First-principles data

Task: estimate the r²SCAN result for Sr$_{3}$GaHO$_{4}$ [I4/mcm].
Answer: shortest Ga–O bond length 1.85 Å, shortest Sr–O bond length 2.42 Å and shortest Sr–H bond length 2.52 Å

Task: estimate the a learned potential result for melt-quenched amorphous Ga–Sb–Te–Se (11 at.% Ga, 16 at.% Sb, 56.2 at.% Te and 16.8 at.% Se).
Answer: volumetric mass density 5.595 g/cm³, number density 30.047 atoms/nm³ and mean coordination number (MCN) 2.821

Q: What does r²SCAN+U give for CoHfO$_{3}$ [P6$_{3}$cm] (remark: the magnetic order is undecided)?
A: The net spin moment is 0.20 Bohr magnetons per atom.

Q: What does r²SCAN give for Y3Zn4Ga4 [Immm]?
A: The Ga 4p electron count per atom (filled states) is 2.9 and the centroid of the occupied Ga 4p PDOS (E$_{F}$ = 0) is -2.52 eV.

Task: estimate the HSE06+SOC result for n-type carriers in SbO(PO$_{4}$) [C2/c].
Answer: S at carrier concentration 1e+18 cm⁻³ and T = 900 K -576 μV/K, S at carrier concentration 1e+19 cm⁻³ and T = 900 K -379 μV/K, S at carrier concentration 1e+20 cm⁻³ and T = 900 K -192 μV/K and S at carrier concentration 1e+21 cm⁻³ and T = 900 K -62 μV/K

Task: estimate the r²SCAN result for Co6GeSi [P4/mmm].
Answer: calculated bandgap energy 0.00 eV

Task: estimate the r²SCAN+SOC result for AlAsS$_{3}$ [C2/m] (remark: The undoped crystal's own electrons and holes change the coefficient by 10 μV/K or more up to 10¹⁸ per cm³ at 900 K, and the second set's often at heavier doping and lower temperature too. Those values hang on the gap, and on giving electrons and holes the same relaxation time. r2SCAN usually makes a gap too narrow. HSE06 gives these bands a gap of 1.98 eV).
Answer: Seebeck coefficient at zero doping and 900 K with 1/τ(E) ∝ DOS(E) -728 μV/K

Task: estimate the r²SCAN result for LaPtAl$_{2}$Si [I4mm].
Answer: ⟨q$_{Bader}$⟩(La) 1.50 e, ⟨q$_{Bader}$⟩(Pt) -3.35 e, ⟨q$_{Bader}$⟩(Al) 1.66 e and ⟨q$_{Bader}$⟩(Si) -1.48 e

Task: estimate the r²SCAN+U result for Cu$_{2}$Ti$_{3}$O$_{8}$ [C2/m].
Answer: E$_{form}$ -2.45 eV atom⁻¹

Task: estimate the r²SCAN result for Ba$_{2}$In$_{4}$Ga$_{3}$Sn [P-4m2].
Answer: Sn 5p electron count per atom (filled states) 2.7 and centroid of the occupied Sn 5p PDOS (E$_{F}$ = 0) -3.15 eV

Q: What does r²SCAN give for AuCrS4 [P2/m] (T = 600 K)?
A: The phonon thermal conductivity is 11 W/mK, the monoisotopic lattice thermal conductivity is 11 W/mK, the phonon thermal conductivity for a grain size of 100 nm is 7.2 W/mK, the thermal diffusivity due to phonons is 5.1 mm²/s, the volumetric heat capacity at constant volume is 2.05 MJ/(m³ K) and the C$_{v}$-weighted anharmonic phonon linewidth as % of frequency is 1.7.

Task: estimate the r²SCAN result for dilute substitutional strontium on the manganese site ($\mathrm{Sr_{Mn}}$) in CrB-type MnB (remark: with a chemical potential of -0.82 eV for the replaced atom).
Answer: heat of solution with respect to the pure elemental solute 7.42 eV

Task: estimate the r²SCAN result for Zr$_{6}$NbIr$_{5}$ [Cmmm].
Answer: Zr 4d electron count per atom (filled states) 3.0, centroid of the occupied Zr 4d PDOS (E$_{F}$ = 0) -3.02 eV, Nb 4d electron count per atom (filled states) 4.6, centroid of the occupied Nb 4d PDOS (E$_{F}$ = 0) -1.46 eV, Ir 5d electron count per atom (filled states) 8.0 and centroid of the occupied Ir 5d PDOS (E$_{F}$ = 0) -3.42 eV

Task: estimate the r²SCAN+rVV10 result for ordered Rb$_{0.5}$K$_{0.5}$HgAs [P-3m1] (T = 300 K).
Answer: frequency ω at which the normalized cumulative κ$_{L}$ reaches 50% 36 cm^-1 and frequency ω at which the normalized cumulative κ$_{L}$ reaches 90% 118 cm^-1

Task: estimate the r²SCAN with HSE06's shift result for melt-quenched amorphous Ge–As–Te–S (28 at.% Ge, 27 at.% As, 26 at.% Te and 19 at.% S) (remark: a learned potential made the glass).
Answer: refractive index at 1550 nm 3.616

Q: What does r²SCAN give for the Sr$_{3}$CoIrO$_{6}$(10-11) surface [R-3c] (top layer Sr, then O, from the bulk band edges)?
A: The surface IP is 3.23 eV.